Computed values

We ran r2SCAN and r2SCAN+rVV10 on TmAgP2Se6 (space group P-31c) and found that its ε_s is 11.2. When GeSi2O6 (space group C2/c) is calculated with DFT (r2SCAN), the ε_s is 5.0. We ran DFT (r2SCAN) on LiNbO3-type zinc metatitanate (-4.5% strain applied along the [0001] axis) and found that its ε_s is 39.5. As measured, unstrained ZnTiO3 (R-3) has a static permittivity of 21 (ceramic, microwave frequency). We ran DFT (PBEsol) on K2RbBiF6 (space group R3) and found that its ε_s is 6.3. We ran DFT (PBEsol) on CsLiSe (space group P4/nmm) and found that its ε_s is 9.2. When Sr4N2HBr (space group R-3m) is calculated with DFT (r2SCAN), the ε_s is 15.9. When Y6MoO12 (space group R-3) ([11-20], [1-100] shear strain component = +1.5%) is calculated with DFT (PBEsol), the ε_s is 27.5. When HgCd2S3 (space group Cmc21) is calculated with r2SCAN and r2SCAN+rVV10, the ε_s is 11.4. We ran r2SCAN and r2SCAN+rVV10 on GaPTeSe3 (space group P1) and found that its ε_s is 10.5. When ScAl13N14 (space group P3) is calculated with DFT (r2SCAN), the ε_s is 8.7. We ran DFT (r2SCAN) on BiTlF6 (space group R-3) ((10-10)-plane biaxial strain: +2.4%, cell clamped out of plane) and found that its ε_s is 10.2. When ZrGe2C3 (space group Imm2) is calculated with DFT (PBEsol) (remark: doubtful), the ε_s is 17.4.